SevenNet-0 (machine-learned potential) gives Pb₃HfZr₂O₉ (Cmmm, orthorhombic) a conventional cell volume (30 atoms) of 443.5 Å³ and a volume per atom of 14.78 Å³.

PBE gives V₃Pt (Pm3̄m, cubic) a cell volume V of 56.16 Å³ and a number of atoms in the cell of 4.

MS2 predicts that CsCl-type ZrRu has a unit-cell volume of 34.26 Å³ and a number of formula units Z of 1.

PET-OMAD-S+D3(BJ) (machine-learned potential) predicts that BaMgPF (P4/nmm, tetragonal) has a volume of the conventional unit cell of 166.8 Å³ and a number of formula units Z of 2.

rigid-ion Morse (force field) predicts that α-cristobalite silicon dioxide (P4₃2₁2, tetragonal) has a cell volume V (12 atoms) of 159.4 Å³.

r2SCAN predicts that Sn3W8Se19 (P3) has a volume of the unit cell (30 atoms) of 748.2 Å³ and a volume per atom of 24.94 Å³.

r2SCAN gives Y₃LuO (Pm3̄m, cubic) a unit cell volume of 119.2 Å³ and a number of atoms in the cell of 5.

r2SCAN gives KRb₃Ge₂I₈ (Amm2, orthorhombic) a unit cell volume of 1257 Å³ and a number of formula units Z of 2.

PET-OMat-S+D3(BJ) (machine-learned potential) gives rock-salt aluminum nitride a conventional cell volume (Z = 4) of 65.32 Å³.

r2SCAN gives K₂Zn₂TeO₆ (C2/m, monoclinic) a unit cell volume of 306.2 Å³ and a number of atoms in the cell of 22.

RPBE predicts that scheelite-type BaMoO4 (I41/a) has a unit cell volume of 436.6 Å³ and a number of formula units Z of 4.

PBE+D3(BJ) gives tin carbide (SnC) (P6₃/mmc, hexagonal) a unit cell volume (Z = 2) of 89.31 Å³.

HSE06 gives Pb₆STe₂Se₃ (C2/m, monoclinic) a unit cell volume (Z = 2) of 731.9 Å³.

r2SCAN+rVV10 gives Cs₃Rb₂InCl₆ (C2/m, monoclinic) a conventional cell volume (Z = 2) of 899.3 Å³.

HSE06 gives ScRhPtPd (Pmmm) a unit cell volume (4 atoms) of 61.22 Å³.

PBEsol predicts that LiVPO₅ (Aem2, orthorhombic) has a unit cell volume of 348.8 Å³ and a number of atoms in the cell of 32.

GFN1-xTB (tight binding) gives SnSi6C7 (R3m) a unit cell volume (hexagonal axes) of 484.9 Å³ and a number of atoms in the cell of 42.

r2SCAN gives Hf₅Hg₃ (P4/mmm, tetragonal) a unit-cell volume (Z = 1) of 170.3 Å³.

vdW-DF-cx gives ordered In₀.₅Ga₀.₅O (P6₃/mmc, hexagonal) a conventional cell volume of 104.1 Å³, a number of atoms in the cell of 8 and a volume per atom of 13.01 Å³.

PBE+U predicts that MgNi2O4 (I41/amd) has a unit-cell volume (28 atoms) of 287.3 Å³ and a volume per atom of 10.26 Å³.

PET-OMat-S (machine-learned potential) predicts that Mg₂Hg₅Se₂Te₅ (R3m, rhombohedral) has a unit cell volume (hexagonal axes) of 1434 Å³ and a number of formula units Z of 3.

r2SCAN gives LiLuCu₂As₂ (P3̄m1, trigonal) a unit cell volume of 95.58 Å³ and a number of formula units Z of 1.

r2SCAN predicts that NaLi₄NBr₂ (R3̄m, rhombohedral) has a unit cell volume (hexagonal axes) of 396.5 Å³, a number of atoms in the cell of 24 and a volume per atom of 16.52 Å³.

rigid-ion Morse (force field) predicts that ordered Sn₀.₅Si₀.₅O₂ (P2₁/c, monoclinic) has a volume of the unit cell (12 atoms) of 120.8 Å³ and a volume per atom of 10.07 Å³.

r2SCAN+rVV10 predicts that Ba₂TiSnO₆ (P4/mmm, tetragonal) has a volume of the conventional unit cell of 133.3 Å³, a number of formula units Z of 1 and a volume per atom of 13.33 Å³.

HSE06 gives Rb₂MgO₂ (Ibam, orthorhombic) a cell volume of 383.4 Å³ and a number of formula units Z of 4.

r2SCAN+D4 gives bismuth trichloride (BiCl₃) (Pnma, orthorhombic) a unit cell volume (16 atoms) of 425.9 Å³.

r2SCAN+rVV10 predicts that cesium lead trifluoride (CsPbF₃) (R3c, rhombohedral) has a conventional cell volume (hexagonal axes, Z = 6) of 643.8 Å³ and a volume per atom of 21.46 Å³.

PBEsol gives Cd₅NiO₆ (P31m, trigonal) a cell volume V of 182.0 Å³ and a number of atoms in the cell of 12.

PBEsol gives Ba₂GaTaO₆ (Fm3̄m, cubic) a unit cell volume of 518.6 Å³ and a number of formula units Z of 4.

LDA gives Cs₂TeBr₄I₂ (I4/mmm, tetragonal) a unit cell volume of 640.1 Å³, a number of formula units Z of 2 and a volume per atom of 35.56 Å³.

r2SCAN+rVV10 gives RbGeTaSe₅ (P1̄, triclinic) a cell volume (Z = 2) of 446.7 Å³.